ilmenite-type LN; HSE06; unit cell volume (hexagonal axes): 334.5 Å³; number of formula units Z: 6
HgAs2O6 in #162; r2SCAN; unit cell volume (9 atoms): 103.5 Å³
Pd4Sn in #65; r2SCAN; unit cell volume: 173.9 Å³; number of formula units Z: 2
Rh2Ni3 in #71; r2SCAN; unit cell volume: 120.9 Å³; number of atoms in the cell: 10